Simulation summary

- Pt<sub>2</sub>Ga<sub>3</sub>–β-Ga<sub>2</sub>O<sub>3</sub>(001) interface: r²SCAN areal energy density of the interface 1.15 J/m^2
- Nb<sub>2</sub>AlC–GaP(001) interface: r²SCAN areal energy density of the interface 0.43 J/m^2
- Pt<sub>3</sub>Ga–Ge(001) interface: r²SCAN areal energy density of the interface -0.07 J/m^2
- Ta<sub>3</sub>Au–F-terminated diamond(001) interface: r²SCAN areal energy density of the interface -1.77 J/m^2
- Zr<sub>5</sub>Si<sub>3</sub>–Ge(111) interface: r²SCAN areal energy density of the interface 0.39 J/m^2
- NbO on AlN(0001): r²SCAN areal energy density of the interface -1.17 J/m^2
- In–AlGaAs<sub>2</sub>(001) interface: r²SCAN areal energy density of the interface 0.27 J/m^2
- V<sub>5</sub>Si<sub>3</sub>–Si(110) interface, with Ba segregated at the interface: r²SCAN areal energy density of the interface 1.45 J/m^2
- WB–AlN(10-10) interface: r²SCAN areal energy density of the interface 2.57 J/m^2
- Dy–CdTe(110) interface: r²SCAN areal energy density of the interface -2.11 J/m^2
- PtSn–BeTe(110) interface: r²SCAN areal energy density of the interface 0.97 J/m^2
- TaMoN–GaP(110) interface: r²SCAN areal energy density of the interface 0.53 J/m^2
- WRh3 on AlGaN2(10-10): r²SCAN areal energy density of the interface 2.22 J/m^2
- PdCu<sub>3</sub>–4H-SiC(000-1) interface: r²SCAN areal energy density of the interface 1.16 J/m^2
- In on Cd2SeTe(110): r²SCAN areal energy density of the interface 0.0868 J/m^2
- Ga–InAs(110) interface: r²SCAN areal energy density of the interface 0.535 J/m^2
- W5Si3 on Si(111), with segregated Te: r²SCAN areal energy density of the interface 1.52 J/m^2
- Mg–β-Ga<sub>2</sub>O<sub>3</sub>(001) interface: r²SCAN areal energy density of the interface -4.80 J/m^2
- Ta<sub>3</sub>B<sub>4</sub>–3C-SiC(001) interface: r²SCAN areal energy density of the interface 1.61 J/m^2
- Mg<sub>2</sub>Y–β-Ga<sub>2</sub>O<sub>3</sub>(010) interface: r²SCAN areal energy density of the interface -3.18 J/m^2
- α-FeSi<sub>2</sub>–Si(001) interface, with Ga segregated at the interface: r²SCAN areal energy density of the interface 1.23 J/m^2
- RhSi–Ge(111) interface: r²SCAN areal energy density of the interface 0.91 J/m^2
- NiSi–Si(001) interface, with P segregated at the interface: r²SCAN areal energy density of the interface 1.23 J/m^2
- Re on F-terminated diamond(110): r²SCAN areal energy density of the interface -1.77 J/m^2